Simulation summary

[HSE] zincblende cadmium telluride (F-43m, no. 216), Ag–P defect pair (Ag_Cd–P_Te) (remark: a lower state of Ag_Cd–P_Te(+1) may be missing): metastable E(2+/1+) - E_VBM = 0.25 eV, metastable E_CBM - E(2+/1+) = 1.26 eV
[HSE] LaZn3As3 (Pnma, no. 62): computed direct band gap = 0.61 eV, computed band gap in the presence of spin-orbit coupling = 0.38 eV
[r²SCAN] Zr3Cu4Ge6 (I4/mmm, no. 139): unscreened Drude plasma frequency ħω_p = 3.62 eV, lowest of the three principal unscreened plasma energies = 2.41 eV, lowest plasmon energy = 17.45 eV, −ε′/ε″ (633 nm) = 0.07, percentage of solar radiation absorbed by an opaque slab = 41 %, T_lum (film thickness 10 nm) = 21 %
[r²SCAN] BaAuZn2 (R3m, no. 160): 5d-projected local density of states at the Fermi level per eV per barium atom = 0.81, 5d-projected local density of states at the Fermi level per eV per gold atom = 0.063, 3d-projected local density of states at the Fermi level per eV per zinc atom = 0.006